Calculated properties

The calcium-carbon pair (Ca_Al–C_N) in wurtzite AlN was studied in HSE (remark: C_N–Ca_Al(+4) may not be converged), where its total magnetization for charge state q = +4 equals 0 μ_B.

Within r²SCAN, O6 Sc1 Y3 (space group R-3) (T = 300 K) is found to have a lattice thermal conductivity (κ_l) along [100] of 13 W/(m·K), a b-axis lattice thermal conductivity of 13 W/(m·K) and a lattice thermal conductivity along the c axis of 12 W/(m·K).

In2 Mg8 Zn1 (space group Immm) was studied in r²SCAN, where its modulus of rigidity equals 19.6 GPa, its Young's modulus equals 51.2 GPa, its Poisson's ratio ν equals 0.31, its density equals 3.38 g/cc, its hydrostatic bulk modulus equals 43.9 GPa and its universal anisotropy index A^U equals 0.99.

Au1 In5 Sc6 (space group Cmmm) was studied in r²SCAN, where its E_above_hull equals 33 meV/atom, its cohesive energy (E_coh) equals 3.88 eV/atom, its density equals 6.64 g/cc and its formation energy with SOC equals -0.588 eV/atom.

La1 Na4 Np3 Se8 (space group R-3m) was studied in r2SCAN+rVV10, where its Se 4p electron count per atom (filled states) equals 4.7 and its VBM-referenced center of mass of the occupied Se 4p partial DOS equals -2.86 eV.

B19 VPt was studied in HSE, where its lowest zone-center optical phonon frequency (negative if imaginary) equals -42.60 cm-1.

The (100) surface of MnCo10B3 (space group Fm-3m) was studied in r²SCAN, where its γ_surf equals 2.59 J/m2.

Within r2SCAN+rVV10, Cl8 Hg1 Np1 Tl2 (space group P2/m) is found to have an abs(m_spin) on Np (SOC) of 2.73 μ_B and a total spin moment (SOC included) of 2.87 μB per formula unit.

Within r2SCAN with spin–orbit coupling, Cr1 Sb2 Ti5 (space group I4/mcm) is found to have a μ_orb of Cr (spins ∥ c) of -0.023 μ_B.

Al1 Cu4 Ga1 Y1 (space group I-4m2) was studied in DFT-LDA, where its density of states within about 0.4 eV of the Fermi energy equals 0.347 states/eV per atom.

Within LDA (VWN), Hf1 Rh5 (space group Cmmm) is found to have a density of states within about 0.2 eV of the Fermi energy of 1.152 states/eV per atom.

Within r²SCAN, the (010) surface of AgMnO4 (space group P21/c) (4.2 Å film) is found to have a valence band maximum below the vacuum level of 6.93 eV.

The (0 0 1) surface of B1 C1 Cl3 La3 (space group P21/m) (LaCl-terminated, with Cl beneath) was studied in r²SCAN, where its γ_surf equals 0.47 J/m2.

Within PBEsol+DMFT, a manganese dopant on a zirconium site (Mn_Zr) in Co7 Ge6 Zr4 (space group Im-3m) (with 12.5% manganese) is found to have a long-time d-shell moment in the paramagnet (maximum over sites) of 3.552 μ_B and a maximum short-time (τ = 0) d-shell moment of 3.702 μ_B.

Within PET-OMat-S (machine-learned potential), Br1 I2 Na3 (space group Cm) (ordered Imm2 structure) is found to have a volume of 42.5 Å³ per atom.

Within r²SCAN, Ba4 O1 Zn2 (space group P4/mmm) is found to have an E_f of -0.87 eV/atom.